Hf on Si's site next to Mg on Si's site in α-quartz SiO2 (P3221) was studied in DFT-HSE06 (remark: the host may rearrange around Hf_Si–Mg_Si(0)), where its acceptor ionization energy (0/-) equals 3.57 eV and its (0/-) thermodynamic transition level below the conduction band edge equals 4.21 eV. rhombohedral Li-Mg-In compound Li3Mg3In2 (No. 160) was studied in DFT-r2SCAN, where its bare intraband plasma frequency ħω_p equals 4.96 eV, its smallest eigenvalue of the unscreened plasma frequency tensor equals 4.91 eV, its lowest volume plasmon energy Ep equals 11.14 eV, its solar absorptance of an opaque sample equals 38 %, its T_lum (film thickness 10 nm) equals 7 % and its hyperbolic window width equals 0.00 eV. Within r2SCAN+rVV10, amorphous 80.2ZrO2·19.8Y2O3 (remark: a learned potential made the glass) is found to have a dens. of 5.408 g/cc, a modulus of elasticity of 133.503 GPa, a mean cationic coordination number ⟨CN⟩ of 6.491, a mean bond length ⟨d⟩ of 2.192 Å and an E_form of -3.740 eV/atom. Within r2SCAN+D4, CdS2O3·2H2O (P21/c) is found to have a crystallographic density Dx of 3.15 g/cc and an E_hull (compound itself excluded from the hull) of 40 meV atom⁻¹. monoclinic scandium indium aluminum nitride (Sc2InAl2N5) (No. 12) was studied in DFT-r2SCAN, where its calculated min. direct gap equals 2.429 eV. monoclinic C8H4Cl2N2 (No. 15) was studied in r2SCAN+rVV10 shifted to the HSE06 gap, where its index of refraction at 28° to the a-axis for a wavelength of 589 nm equals 1.56, its refractive index at 589 nm at 33° to the c axis equals 2.00 and its refractive index at 589 nm for light polarized along b equals 2.46. Within DFT-r2SCAN, RhPtIn2 (P4/mmm) is found to have an electron occupation of the 5p subshell per indium atom of 2.1 and an occupied In 5p band centre relative to EF of -4.63 eV. monoclinic potassium gold thorium telluride (K2Au2ThTe4) (No. 12) was studied in r2SCAN+rVV10, where its formation enthalpy equals -1.0 eV/atom. tetragonal Ta-Ru compound TaRu (No. 123) was studied in DFT-r2SCAN, where its formation enthalpy equals -0.4 eV/atom. cubic Ti-Au-Ni-Al compound TiAuNiAl (No. 216) was studied in BEEF-vdW, where its average volume per atom equals 15 Å³ per atom. Within DFT-r2SCAN, orthorhombic Sc-Co-Zn compound ScCo6Zn6 (No. 71) is found to have a plasma frequency ωp of 4.11 eV, a Fermi-surface rms average of vF of 5.30 ×10⁵ m/s, a figure of merit ρ0λ of 17.8 ×10⁻¹⁶ Ω m², an ωp,min of 3.44 eV, a max. plasma freq. of 5.12 eV and a ρ × λ (best axis) of 13.2 ×10⁻¹⁶ Ω m². Within HSE06 with spin–orbit coupling, GaAs/In0.3125Ga0.6875As0.5P0.5 on GaAs(001) is found to have a ΔEc (In0.3125Ga0.6875As0.5P0.5 relative to GaAs) of -0.003 eV, a ΔEv (GaAs relative to In0.3125Ga0.6875As0.5P0.5) of 0.158 eV, a calculated energy gap of GaAs of 1.304 eV and a calculated energy gap of In0.3125Ga0.6875As0.5P0.5 of 1.459 eV. Within r2SCAN+U, monoclinic BaCo2Si2O7 (No. 15) (at a temperature of 600 K) is found to have a frequency at which the normalised accumulated lattice thermal conductivity reaches 50% of 39 cm-1 and a frequency at which the normalised accumulated lattice thermal conductivity reaches 90% of 174 cm-1. Within DFT-HSE06, the Zn_{Na} defect in tetragonal sodium zinc phosphide (NaZnP) (No. 129) is found to have a (+/0) thermodynamic transition level above the valence band edge of 0.98 eV, a donor ionization energy (+/0) of 0.79 eV, an acceptor ionization energy (0/-) of 1.02 eV and a (0/-) thermodynamic transition level below the conduction band edge of 0.75 eV. Experiment gives unstrained SnSe (orthorhombic, distorted NaCl, Pnma) a hole mass of 0.15 m_e. alpha-SnSe (shear strain of +6.75% between the [100] and [001] directions) was studied in rev-vdW-DF2, where its direction-averaged hole mass mh (harmonic mean) equals 0.253 m₀, its energy difference ΔE with respect to the unstrained lattice equals 5.424 meV atom⁻¹ and its shearing stress (τ) equals 0.920 GPa. monoclinic NaBaPS4 (No. 11) was studied in r2SCAN+rVV10 shifted to the HSE06 gap, where its refractive index at 589 nm at 40° to the c axis equals 2.09, its refractive index at 589 nm for light polarized along b equals 2.12 and its index of refraction at 27° to the a-axis for a wavelength of 589 nm equals 2.14. Within r2SCAN with spin–orbit coupling, holes in wittichenite-type Cu3SbS3 (remark: The undoped crystal's own electrons and holes change the coefficient by 10 μV/K or more up to 10¹⁸ per cm³ at 900 K, and the second set's often at heavier doping and lower temperature too. Those values hang on the gap, and on giving electrons and holes the same relaxation time. r2SCAN usually makes a gap too narrow. HSE06 gives these bands a gap of 1.93 eV) is found to have a Seebeck coefficient at 300 K and a carrier concentration of 1e+18 cm⁻³ of 549 uV/K, a Seebeck coefficient at 300 K and a carrier concentration of 1e+19 cm⁻³ of 354 uV/K, a Seebeck coefficient at 300 K and a carrier concentration of 1e+20 cm⁻³ of 184 uV/K and a Seebeck coefficient at 300 K and a carrier concentration of 1e+21 cm⁻³ of 81 uV/K. Within PET-OMat-S (machine-learned potential), cubic Ru-Ni-Pt-Al compound RuNiPtAl (No. 216) is found to have an elastic tensor component C11 of 145.5 GPa, an elastic tensor component C12 of 215.8 GPa and an elastic tensor component C44 of 50.08 GPa. Within vdW-DF2, the (001) surface of BaTiO3 (P21/m) (18.9 Å film) is found to have a surface ionization potential (IP) of 5.6 eV. Within DFT-r2SCAN, tetragonal Hf-V-Co compound HfV2Co (No. 129) is found to have a maximum on-site magnetic moment of 1.62 Bohr magnetons, a net magnetization of 0.06 T and an abs((N_↑ − N_↓)/(N_↑ + N_↓)) at EF of 33 %. Within r2SCAN+U, monoclinic scandium gallium molybdenum oxide (ScGa2MoO6) (No. 15) is found to have a mh at 3° to [001] of 4.6 m₀, a hole effective mass mh* at 3° from the (100) normal of 5.9 m₀ and a m*h,b of 6.2 m₀. Within r2SCAN with HSE06 band edges, interstitial H in SrCaF4 (R-3m) (in the growth that favours it most) is found to have a formation energy (EF = Eg/2) of 1.31 eV. Within HSE03, tetragonal manganese zinc cobalt selenide (MnZn2CoSe4) (No. 111) is found to have a lowest Γ-point phonon frequency excluding acoustic modes (imaginary reported as negative) of 64.76 cm-1. Holes in trigonal cesium palladium carbide (Cs2PdC2) (No. 164) was studied in r2SCAN with spin–orbit coupling, where its Seebeck coefficient at 600 K and a carrier concentration of 1e+18 cm⁻³ equals 755 uV/K, its Seebeck coefficient at 600 K and a carrier concentration of 1e+19 cm⁻³ equals 556 uV/K, its Seebeck coefficient at 600 K and a carrier concentration of 1e+20 cm⁻³ equals 358 uV/K and its Seebeck coefficient at 600 K and a carrier concentration of 1e+21 cm⁻³ equals 162 uV/K.